Computed values

MACE-MPA-0 (machine-learned potential) predicts that PdNi4 (R-3m) has a bulk modulus K of 203 GPa.
PET-OMAD-S (machine-learned potential) gives AlB2-type zirconium diboride (at 2.5 GPa) a bulk modulus K of 227 GPa. Measurements on ZrB2 (AlB2 type, P6/mmm) at ambient pressure find a bulk modulus of 215 GPa.
DFT (PBEsol) gives AgCuAl2 (Pmm2) a bulk modulus K of 114 GPa.
r2SCAN+rVV10 predicts that chalcopyrite copper aluminum disulfide has a bulk modulus K of 91 GPa. Experiment gives it a bulk modulus of 94 GPa (chalcopyrite).
DFT (PBE) gives Mg2AuIn2 (Cmmm) a bulk modulus K of 46 GPa.
PET-OMAD-S (machine-learned potential) predicts that AgFSrTe (P4/nmm) has a bulk modulus K of 51 GPa.
PET-OMAD-S (machine-learned potential) predicts that GaN2Sc (Cm) has a bulk modulus K of 152 GPa.
DFT (PBE) predicts that orthorhombic DyNiO3 has a bulk modulus K of 180 GPa.
MACE-MPA-0 (machine-learned potential) predicts that C2HfVW (R3m) has a bulk modulus K of 260 GPa.
r2SCAN+U gives BeMn(BO3)2 (R-3) a bulk modulus K of 197 GPa.
DFT (PBEsol) predicts that WMoGe (R3m) has a bulk modulus K of 204 GPa.
DFT (PBEsol) gives Cu (Fm-3m) a bulk modulus K of 165 GPa. When it is measured, the bulk modulus is 140 GPa (cold-drawn).
DFT (PBE) predicts that B2 MoTa (lattice parameters set to WMo values) has a bulk modulus K of 284 GPa.
RPBE predicts that LaBr3 (P63/m) (on the lattice of LaCl3) has a bulk modulus K of 52 GPa.
DFT (r2SCAN) gives IrS6Ta3 (P6322) a bulk modulus K of 122 GPa.
DFT (r2SCAN) gives CdNaP (P63/mmc) a bulk modulus K of 36 GPa.
DFT (PBEsol) predicts that cubic BaF2 (Fm-3m) has a bulk modulus K of 63 GPa. In the lab, it shows a bulk modulus of 58.12 GPa (fluorite, 298 K, adiabatic, pulse superposition).
r2SCAN+U predicts that NiF4 (I41md) has a bulk modulus K of 59 GPa.
DFT (PBEsol) predicts that Al4Ni3Pt (Im-3m) has a bulk modulus K of 179 GPa.
SevenNet-0 (machine-learned potential) predicts that NbCo2Al (P4/mmm) has a bulk modulus K of 223 GPa.
PET-OMAD-S (machine-learned potential) predicts that CHfTi (R3m) has a bulk modulus K of 128 GPa.
EAM (force field) gives AlPtW6 (Pm-3) a bulk modulus K of 282 GPa.
PET-OMAD-S (machine-learned potential) predicts that GeSe4Sn (I-4) has a bulk modulus K of 13 GPa.
PET-OMAD-S (machine-learned potential) gives Al4AsP3 (R3m) a bulk modulus K of 79 GPa.